Calculated properties

According to DFT (r2SCAN), orthorhombic Ga2NiCa (Cmcm, orthorhombic) has an interband ε2 (0.5 eV) of 44, an interband ε2 (0.75 eV) of 44, an interband ε2 (1 eV) of 29, an interband ε2 (1.25 eV) of 20, an interband ε2 (1.5 eV) of 17 and an interband ε2 (2 eV) of 12.
According to DFT (r2SCAN), CaMnFeC2 (I-4m2) has an interband ε2 (0.5 eV) of 39, an interband ε2 (0.75 eV) of 20, an interband ε2 (1 eV) of 14, an interband ε2 (1.25 eV) of 16, an interband ε2 (1.5 eV) of 13 and an interband ε2 (2 eV) of 9.7.
According to DFT (r2SCAN), monoclinic ScY5Se6 (C2/m, monoclinic) has an interband ε2 (3 eV) of 1.2 and an interband ε2 (5 eV) of 6.3.
According to DFT (r2SCAN), Ca2Au17 (R-3m) has an interband ε2 (0.5 eV) of 116, an interband ε2 (0.75 eV) of 63, an interband ε2 (1 eV) of 34, an interband ε2 (1.25 eV) of 21, an interband ε2 (1.5 eV) of 18 and an interband ε2 (2 eV) of 7.5.